DFT results

## Cd<sub>2</sub>NiPaO<sub>6</sub> [C2/m]
r2SCAN+U results
m<sub>e</sub>* along c: 1.2 mₑ
electron m* (∥ b): 1.8 mₑ
conduction-band effective mass along the bc-plane normal: 13 mₑ

## Mg<sub>5</sub>HgS<sub>4</sub>Se<sub>2</sub> [P3m1], (11-20) biaxial strain, ε = -1.5%
DFT-r2SCAN results
electron band mass: 0.26 mₑ